DFT results

HSE06 predicts that BaHgO2 [P63/mmc] has a volume of the conventional unit cell (8 atoms) of 191.3 Å³ and a volume per atom of 23.91 Å³.
Stillinger-Weber (force field) predicts that Cd2Zn4S5Te [P3] has a conventional cell volume (12 atoms) of 274.2 Å³.